DFT results

| Crystal | Space group | Case | Method | Remark | Seebeck coefficient at 900 K (doping 1e+18 per cm³) [μV/K] | Seebeck coefficient at 900 K (doping 1e+19 per cm³) [μV/K] | Seebeck coefficient at 900 K (doping 1e+20 per cm³) [μV/K] | Seebeck coefficient at 900 K (doping 1e+21 per cm³) [μV/K] |
|---|---|---|---|---|---|---|---|---|
| monoclinic LiO₄RbS | P2₁/c | holes | HSE06+SOC | The holes are so heavy that they may hop rather than move in bands, which the calculation assumes | 869 | 671 | 473 | 275 |
| K2Pb(SO4)2 | R-3m | holes | HSE06+SOC | - | 790 | 592 | 393 | 191 |
| rhombohedral SSr₂Te | R-3m | mobile electrons | r2SCAN+SOC | - | -635 | -437 | -244 | -88 |
| monoclinic La₂O₆PdZn | P2₁/c | holes | r2SCAN+SOC | - | 811 | 618 | 420 | 225 |